Simulation summary

Compound; Space group; Theory; Result
WCoB; C2/m; r2SCAN; volume of the conventional unit cell (12 atoms) 122.0 Å³
Sc2SSe2; P-6m2; MACE-MPA-0 (machine-learned potential); "unit cell volume (5 atoms) 127.3 Å³; volume per atom 25.45 Å³"
GeMo2Si3N8; Pm; r2SCAN; "unit cell volume 151.2 Å³; number of atoms in the cell 14"
MgZnInSn; P3m1; PBEsol; "volume of the unit cell 94.83 Å³; number of formula units Z 1"